r2SCAN meta-GGA predicts that Ac4N2SeO2 (C2/m) has a volume of the unit cell (Z = 2) of 448.3 Å³. vdW-DF3-opt1 gives K4Si2AsP3 (Cm) a volume of the unit cell of 535.7 Å³ and a number of formula units Z of 2. r2SCAN meta-GGA gives In2Al2Sb3As (P-4m2) a volume of the unit cell of 244.5 Å³, a number of formula units Z of 1 and a volume per atom of 30.56 Å³. DFT (PBE) gives ordered K0.5Na0.5SrBi (I-42d) a volume of the unit cell of 1023 Å³, a number of atoms in the cell of 24 and a volume per atom of 42.62 Å³. r2SCAN meta-GGA gives Be2Cd2STe3 (P-4m2) a volume of the unit cell (8 atoms) of 208.1 Å³. LAK gives ordered Sn0.25Ge0.125Si0.625 (Cmm2) a volume of the unit cell (16 atoms) of 392.2 Å³. DFT (PBE) predicts that HfSnSi2O8 (I-4m2) has a volume of the unit cell of 264.4 Å³ and a number of atoms in the cell of 24. PET-OMat-S (machine-learned potential) predicts that Hf2VGe2 (P4/mbm) has a volume of the unit cell (Z = 2) of 174.4 Å³. PET-OMat-S (machine-learned potential) gives Sn5SSe3Te (R3m) a volume of the unit cell (hexagonal axes) of 851.3 Å³ and a number of formula units Z of 3. MACE-MPA-0 (machine-learned potential) gives SrPbTi2O6 (I-42m) a volume of the unit cell of 248.3 Å³ and a number of formula units Z of 2. PET-MAD-S 1.6 (machine-learned potential) gives Ir6ZnAl5 (Cmmm) a volume of the unit cell (24 atoms) of 322.7 Å³. r2SCAN meta-GGA gives BaRuZnH6 (P312) a volume of the unit cell of 104.9 Å³, a number of atoms in the cell of 9 and a volume per atom of 11.65 Å³. HSE06 hybrid DFT gives TlAs3O8 (P-3) a volume of the unit cell (Z = 1) of 182.2 Å³. r2SCAN meta-GGA predicts that Cs2NaYbBr6 double perovskite has a volume of the unit cell (40 atoms) of 1435 Å³. r2SCAN meta-GGA gives Ti8ON3 (C2/m) a volume of the unit cell (24 atoms) of 294.5 Å³. r2SCAN meta-GGA predicts that Ag2CdSiSe2Te2 (Fmm2) has a volume of the unit cell of 913.7 Å³ and a number of formula units Z of 4. PET-OMat-S (machine-learned potential) gives SiGe (P3m1) a volume of the unit cell of 263.7 Å³ and a number of formula units Z of 6. DFT (PBEsol) predicts that Ru4Zn3NiP4 (P-43m) has a volume of the unit cell (12 atoms) of 164.6 Å³. HSE06+D3(BJ) gives Sr2TeBr2 (P-3m1) a volume of the unit cell of 168.4 Å³, a number of formula units Z of 1 and a volume per atom of 33.68 Å³. r2SCAN meta-GGA gives LaNi2In2 (C2/m) a volume of the unit cell (10 atoms) of 205.5 Å³. r2SCAN meta-GGA predicts that zeolite SSZ-24 (SiO2) has a volume of the unit cell (72 atoms) of 1412 Å³. PBEsol+D3 gives Zn4S3O (P-43m) a volume of the unit cell of 136.1 Å³ and a number of atoms in the cell of 8. OFR2 gives RuPt3 (Pm-3m) a volume of the unit cell (4 atoms) of 58.70 Å³ and a volume per atom of 14.67 Å³. r2SCAN meta-GGA predicts that Cd2Hg4S3Se3 (Cm) has a volume of the unit cell of 663.0 Å³ and a number of formula units Z of 2.